First-principles data

Task: estimate the r2SCAN result for Ti₃Re₂C₄ in R-3m.
Answer: unit cell volume (hexagonal axes) 288.6 Å³ and number of formula units Z 3

Q: What does MS2 give for cubic Laves phase LuAl2 in Fd-3m?
A: The conventional cell volume is 454.6 Å³ and the number of formula units Z is 8.

Task: estimate the r2SCAN result for Zr3Pt2AuAl3 in P-62m.
Answer: volume of the unit cell (Z = 1) 162.4 Å³

Task: estimate the r2SCAN result for NbMo₂CN₂ in P3m1.
Answer: unit cell volume 62.78 Å³ and number of formula units Z 1

Task: estimate the PBEsol result for Hg₄PbSe₂Te₃ in R3m.
Answer: unit cell volume (hexagonal axes) 1030 Å³ and number of atoms in the cell 30

Task: estimate the r2SCAN result for Cs₃LiPb₅ in I4mm.
Answer: unit cell volume (18 atoms) 855.9 Å³

Task: estimate the PBE result for HfZr₃C₃N in Amm2.
Answer: volume of the conventional unit cell 203.6 Å³ and number of atoms in the cell 16

Task: estimate the r2SCAN+D3(BJ) result for MgY2F8 in C2/m.
Answer: cell volume V 281.6 Å³ and number of atoms in the cell 22

Q: What does PBE give for YPt₂InP in P4/nmm?
A: The volume of the conventional unit cell (10 atoms) is 199.2 Å³.

Q: What does PBEsol give for CuGaS₂ in Pmm2?
A: The volume of the conventional unit cell is 73.07 Å³ and the number of formula units Z is 1.

Q: What does r2SCAN give for NbVC in P2₁/m?
A: The cell volume V is 75.34 Å³ and the number of formula units Z is 2.

Q: What does MACE-MPA-0 (machine-learned potential) give for Ti₇Co₆ in R-3m?
A: The unit-cell volume (hexagonal axes, 39 atoms) is 525.3 Å³.

Q: What does r2SCAN give for Ba₂LaInO₅ in Ima2?
A: The unit cell volume (Z = 4) is 689.4 Å³.

Task: estimate the PET-OMAD-S (machine-learned potential) result for Ge₃SiO₈ in P2.
Answer: volume of the conventional unit cell 106.0 Å³, number of atoms in the cell 12 and volume per atom 8.831 Å³

Q: What does r2SCAN give for Cs₄SnO₄ in P-43n?
A: The unit cell volume is 1812 Å³ and the number of atoms in the cell is 72.

Task: estimate the PBEsol result for CuMgZnAlTe₄ in I-4.
Answer: conventional cell volume (Z = 2) 458.2 Å³ and volume per atom 28.64 Å³

Q: What does r2SCANh give for NaLaS₄ in P4/nbm?
A: The unit cell volume is 271.4 Å³, the number of atoms in the cell is 12 and the volume per atom is 22.62 Å³.

Q: What does r2SCAN give for Mn₄NiAl₅ in P4/mmm?
A: The cell volume V is 130.8 Å³, the number of formula units Z is 1 and the volume per atom is 13.08 Å³.

Q: What does MS0 give for BaPtP in P-6m2?
A: The unit cell volume (Z = 1) is 72.37 Å³.

Task: estimate the PBE result for ScVPt in F-43m.
Answer: unit cell volume (12 atoms) 243.1 Å³ and volume per atom 20.26 Å³

Task: estimate the r2SCAN+U+rVV10 result for Cu(BF4)F in P4/n.
Answer: unit cell volume 147.3 Å³ and number of formula units Z 2

Q: What does r2SCAN give for La3MgO in Pm-3m?
A: The cell volume V (Z = 1) is 134.3 Å³.

Q: What does rSCAN give for LaAg in Pm-3m?
A: The cell volume (2 atoms) is 55.64 Å³ and the volume per atom is 27.82 Å³.

Task: estimate the rVV10 result for TiFe2In in P4/mmm.
Answer: cell volume (Z = 1) 57.22 Å³ and volume per atom 14.31 Å³

Q: What does r2SCAN give for ThPtSi in P6₃/mmc?
A: The unit cell volume (6 atoms) is 127.9 Å³.

Q: What does r2SCAN give for K₃HCl₂ in P-3m1?
A: The unit cell volume (Z = 1) is 171.7 Å³.

Q: What does rSCAN give for MgHfIrGa in F-43m?
A: The unit-cell volume (Z = 4) is 258.5 Å³.

Q: What does PBE+D3(BJ) give for Bi₂S₂Se in P2/m?
A: The unit cell volume is 263.2 Å³, the number of atoms in the cell is 10 and the volume per atom is 26.32 Å³.

Task: estimate the r2SCAN result for WCo₂ in I4/mmm.
Answer: unit cell volume (6 atoms) 74.40 Å³ and volume per atom 12.40 Å³

Task: estimate the PET-OMat-S (machine-learned potential) result for Cd₂SSe in P3m1.
Answer: conventional cell volume (4 atoms) 112.0 Å³

Task: estimate the r2SCAN+D4 result for Sc2GeSe4 in R-3m.
Answer: unit cell volume (hexagonal axes) 500.6 Å³, number of formula units Z 3 and volume per atom 23.84 Å³

Task: estimate the r2SCAN result for LaYSi₄ in I-4m2.
Answer: unit cell volume (Z = 2) 246.8 Å³